## KCsLiVTe4 in I-4
r2SCANh results
unit cell volume: 629.0 Å³
number of atoms in the cell: 16

## CsCl-type MgLu
WC results
unit cell volume: 49.42 Å³
number of formula units Z: 1